Within r2SCAN with HSE06 band edges, an interstitial hydrogen atom in perovskite InBiO3 (No. 33) is found to have a (+/-) transition level above the valence band of 3.05 eV and a (+/-) transition level below the conduction band of 1.13 eV. Within r2SCAN with HSE06 band edges, interstitial O in Ba2GeO4 (P21/c) is found to have a (-/2-) double acceptor level above the valence band of 2.68 eV and a (-/2-) double acceptor level below the conduction band of 3.14 eV. Fluorine at the oxygen position next to a vacant oxygen site in alpha-Al2O3 was studied in PBE0 (remark: F_O–v_O(-2) has rearranged away from the named sites), where its (-/2-) double acceptor level above the valence band equals 8.33 eV. Within HSE06, chlorine at the oxygen position in columbite-type V2ZnO6 (site 8d at 0.08 0.12 0.6) is found to have a (+/0) donor level above the valence band of 2.02 eV and a donor ionization energy (+/0) of 1.49 eV. Within HSE06, a vacant oxygen site in yavapaiite-type BaGeP2O8 (site 4i at 0.32 0 0.88) (remark: further charges may be stable) is found to have a (2+/0) transition level above the valence band of 2.83 eV and a (2+/0) transition level below the conduction band of 3.71 eV. Carbon at the nitrogen position in monoclinic Mg3CaGeN4 (No. 8) (site 2a at 0.14 0 0.54) was studied in DD-RSH-CAM, where its acceptor ionization energy (0/-) equals 1.45 eV and its (0/-) acceptor level below the conduction band equals 1.45 eV. La vacancy in LaTa3O9 (Pnma) was studied in HSE06 (remark: further charges may be stable), where its (-/3-) transition level above the valence band equals 1.23 eV and its (-/3-) transition level below the conduction band equals 3.07 eV. A sulfur-on-cadmium antisite in orthorhombic ZnCd2S3 (No. 44) was studied in HSE06, where its (2+/+) double donor level above the valence band equals 0.09 eV, its (2+/+) double donor level below the conduction band equals 2.28 eV, its (+/0) donor level above the valence band equals 0.49 eV, its donor ionization energy (+/0) equals 1.88 eV, its (0/2-) transition level above the valence band equals 2.01 eV and its (0/2-) transition level below the conduction band equals 0.35 eV. A vacant phosphorus site in tetragonal ordered AlAs0.5P0.5 (No. 115) was studied in HSE06 (remark: further charges may be stable), where its (3+/+) transition level above the valence band equals 0.42 eV, its (3+/+) transition level below the conduction band equals 1.50 eV, its (+/-) transition level above the valence band equals 1.54 eV and its (+/-) transition level below the conduction band equals 0.38 eV. Within r2SCAN+rVV10 with HSE06 band edges, Se vacancy in SbSe2 (C2/m) (site 4i at 0.41 0 0.44) (remark: further charges may be stable) is found to have a (0/2-) transition level above the valence band of 0.79 eV and a (0/2-) transition level below the conduction band of 0.41 eV. Mg on Ge's site in Mg2GeO4 (Pnma) was studied in r2SCAN with HSE06 band edges (remark: further charges may be stable), where its (-/2-) double acceptor level above the valence band equals 3.21 eV and its (-/2-) double acceptor level below the conduction band equals 2.26 eV. Nitrogen at the oxygen position next to sulfur at the oxygen position in B4 ZnO was studied in PBE0 (remark: N_O–S_O can rearrange into a lower defect), where its (3+/2+) triple donor level above the valence band equals 0.78 eV, its (2+/+) double donor level above the valence band equals 0.95 eV, its (+/0) donor level above the valence band equals 1.31 eV and its acceptor ionization energy (0/-) equals 1.99 eV.